First-principles data

With PBEsol, we obtain for TaW3 (space group P4/mmm) a volume of the unit cell (Z = 1) of 64.38 Å³ and a volume per atom of 16.09 Å³.
Calculations on Y5Ti3N8 (space group R-3m) with N12 yield a volume of the unit cell (hexagonal axes) of 578.2 Å³ and a number of formula units Z of 3.
Calculations on V5Pt (space group C2/m) with r2SCAN yield a volume of the unit cell (Z = 2) of 161.3 Å³.
Calculations on lanthanum aluminum oxide (space group Cmcm) with PBEsol yield a volume of the unit cell (60 atoms) of 871.1 Å³.